We ran r2SCAN+rVV10 on Fr2CuAsCl6 in Fm-3m and found that its average Fr Bader charge is 0.88 e, its average Cu Bader charge is 0.78 e, its average As Bader charge is 1.24 e and its average Cl Bader charge is -0.63 e.
When tetragonal TiTaC2 in P4/mmm, #123 is calculated with r2SCAN, the one-dimensional rms displacement of Ti atoms at 0 K is 0.037 Å, the one-dimensional rms displacement of Ta atoms at 0 K is 0.026 Å and the one-dimensional rms displacement of C atoms at 0 K is 0.049 Å.
When tetragonal La2Pt4CuGe3 in P-4m2, #115 is calculated with r2SCAN, the copper 3d occupation number per atom is 9.7, the normalized first moment of the occupied Cu 3d projected density of states about EF is -2.70 eV, the germanium 4s occupation number per atom is 1.4, the normalized first moment of the occupied Ge 4s projected density of states about EF is -9.21 eV, the germanium 4p occupation number per atom is 2.9 and the normalized first moment of the occupied Ge 4p projected density of states about EF is -3.72 eV.
When trigonal Ba3Bi2MgO9 in P-3m1, #164 is calculated with r2SCAN (remark: has imaginary modes; without LO-TO splitting), the top zone-centre optical mode is 676 cm-1.
When tetragonal Cs3MnO4 in I-42m, #121 (at the lattice parameters of Cs3ReO4) is calculated with r2SCAN, the net magnetic moment μ is 0.25 Bohr magnetons per atom.
When tetragonal Sc2PdCu2 in I4/mmm, #139 is calculated with r2SCAN, the net magnetic moment μ is 0.00 Bohr magnetons per atom.
When monoclinic NbV2Al3 in C2/m, #12 is calculated with HSE06, the K0 is 155 GPa.
When ZrPt2Al4 in Pnma is calculated with r2SCAN, the DOS at the Fermi level is 0.40 per eV per atom.
We ran r2SCAN+rVV10 on the (100) orthorhombic MgCl2·H2O surface in Pnma, #62 (Cl-terminated, with H beneath, from the bulk band edges) and found that its CBM depth below vacuum is 1.63 eV.
We ran r2SCAN with HSE06 band edges on an O interstitial (O_i) in cubic Mg3ZnO4 in Pm-3m, #221 (growth conditions giving the lowest defect formation energy) (remark: further charges may be stable) and found that its formation energy E_f of the defect with charge 0 for a Fermi level at the top of the valence band is 3.55 eV, its formation energy E_f of the defect with charge -1 for a Fermi level at the top of the valence band is 7.31 eV and its formation energy E_f of the defect with charge -2 for a Fermi level at the top of the valence band is 10.96 eV.
When monoclinic Na2ZnSn3 in Cm, #8 is calculated with r2SCAN, the plasma energy is 2.46 eV, the rms Fermi velocity ⟨v_F²⟩^(1/2) is 5.62 ×10⁵ m/s, the λ × ρ0 is 47.5 ×10⁻¹⁶ Ω m², the minimum unscreened plasma frequency is 1.80 eV, the max. plasma freq. is 3.03 eV and the best-axis ρλ is 32.6 ×10⁻¹⁶ Ω m².
When hexagonal Cu2Sn3 in P6_3/mmc, #194 is calculated with r2SCAN (remark: metallic, and in good metals electrons carry most of the heat), the Pugh ratio (K/G) is 2.95, the speed of longitudinal sound waves is 3.82 km s⁻¹, the shear sound velocity is 1.85 km s⁻¹, the Debye-averaged speed of sound is 2.08 km s⁻¹, the Debye temperature θD is 225 K and the κ_min is 0.56 W/mK.
We ran r2SCAN on tetragonal HgZn4STe4 in I-4, #82 and found that its cell volume per atom is 27.6 Å³/atom.
We ran HSE06 on Nb substituting for In in InGaS3 in P61 (1 in 6) and found that its unit cell dimension a is 6.811 Å, its c is 18.16 Å, its average nearest-neighbor distance at the 5-coordinate dopant site is 2.497 Å and its relative change in mean atomic volume is 0.294 %.
When orthorhombic Bi2Se3 in Pnma, #62 is calculated with r2SCAN+rVV10, the net magnetic moment μ is 0.00 Bohr magnetons per atom.
When orthorhombic Sc14HfNb in Amm2, #38 is calculated with r2SCAN, the scandium 3d occupation number per atom is 1.8, the normalized first moment of the occupied Sc 3d projected density of states about EF is -0.93 eV, the hafnium 5d occupation number per atom is 3.2, the normalized first moment of the occupied Hf 5d projected density of states about EF is -1.09 eV, the niobium 4d occupation number per atom is 4.5 and the normalized first moment of the occupied Nb 4d projected density of states about EF is -1.15 eV.